Simulation summary

With DFT (LDA), we obtain for orthorhombic In2Al2AsSb3 [Pmm2, no. 25] a unit cell volume of 234.4 Å³ and a number of formula units Z of 1. Calculations on orthorhombic Ti3Mo [Immm, no. 71] with DFT (LDA) yield a volume of the conventional unit cell (Z = 2) of 125.3 Å³ and a volume per atom of 15.67 Å³. With PET-OMat-S (machine-learned potential), we obtain for orthorhombic NbRuO4 [Cmmm, no. 65] a unit-cell volume of 138.5 Å³ and a number of atoms in the cell of 12. Calculations on tetragonal BeAl2S4 [I-4, no. 82] with DFT-r2SCAN yield a conventional cell volume (14 atoms) of 267.8 Å³. Calculations on cubic Cs2NaYCl6 [Fm-3m, no. 225] with PET-OMAD-S (machine-learned potential) yield a conventional cell volume (Z = 4) of 1212 Å³ and a volume per atom of 30.29 Å³. Calculations on tetragonal NiCu4 [I4/m, no. 87] with PET-OMat-S (machine-learned potential) yield a unit cell volume (Z = 2) of 115.3 Å³. Calculations on T′-La2PdO4 [I4/mmm] with DFT-r2SCAN yield a unit cell volume of 207.9 Å³ and a number of atoms in the cell of 14. With r2SCAN+rVV10, we obtain for AgCuMgSiTe3Se [Pc] a unit cell volume of 439.7 Å³ and a number of formula units Z of 2.